We ran r²SCAN+rVV10 on glassy silicon aluminum oxynitride (Si₀.₇₈Al₀.₂₂O₁.₃₅₁N₀.₃₅₉) (remark: a learned potential made the glass) and found that its harmonic vibrational heat capacity per unit mass at 100 K is 0.233 J/g·K, its harmonic vibrational heat capacity per unit mass at 150 K is 0.390 J/g·K, its harmonic vibrational heat capacity per unit mass at 200 K is 0.525 J/g·K, its harmonic vibrational heat capacity per unit mass at 250 K is 0.639 J/g·K, its harmonic vibrational heat capacity per unit mass at room temperature is 0.735 J/g·K and its harmonic vibrational heat capacity per unit mass at 400 K is 0.879 J/g·K.
When glassy Te₀.₄₁Ge₀.₃₂Sb₀.₂₇ is calculated with r²SCAN+rVV10 (remark: a learned potential made the glass), the harmonic vibrational heat capacity per unit mass at 100 K is 0.181 J/g·K, the harmonic vibrational heat capacity per unit mass at 150 K is 0.205 J/g·K, the harmonic vibrational heat capacity per unit mass at 200 K is 0.215 J/g·K, the harmonic vibrational heat capacity per unit mass at 250 K is 0.220 J/g·K, the harmonic vibrational heat capacity per unit mass at room temperature is 0.223 J/g·K and the harmonic vibrational heat capacity per unit mass at 400 K is 0.226 J/g·K.
When amorphous Si oxynitride with 48% N is calculated with r²SCAN+rVV10 (remark: a learned potential made the glass), the harmonic vibrational heat capacity per unit mass at 100 K is 0.196 J/g·K, the harmonic vibrational heat capacity per unit mass at 150 K is 0.348 J/g·K, the harmonic vibrational heat capacity per unit mass at 200 K is 0.486 J/g·K, the harmonic vibrational heat capacity per unit mass at 250 K is 0.605 J/g·K, the harmonic vibrational heat capacity per unit mass at room temperature is 0.706 J/g·K and the harmonic vibrational heat capacity per unit mass at 400 K is 0.860 J/g·K.
When glassy antimony-tellurium (50 at.% Sb and 50 at.% Te) is calculated with r²SCAN+rVV10 (remark: a learned potential made the glass), the harmonic vibrational heat capacity per unit mass at 100 K is 0.170 J/g·K, the harmonic vibrational heat capacity per unit mass at 150 K is 0.185 J/g·K, the harmonic vibrational heat capacity per unit mass at 200 K is 0.191 J/g·K, the harmonic vibrational heat capacity per unit mass at 250 K is 0.194 J/g·K, the harmonic vibrational heat capacity per unit mass at room temperature is 0.196 J/g·K and the harmonic vibrational heat capacity per unit mass at 400 K is 0.198 J/g·K.
We ran r²SCAN+rVV10 on glassy Te₀.₅₄Ge₀.₂₇As₀.₁₉ (remark: a learned potential made the glass) and found that its harmonic vibrational heat capacity per unit mass at 500 K is 0.240 J/g·K and its harmonic vibrational heat capacity per unit mass at 600 K is 0.241 J/g·K.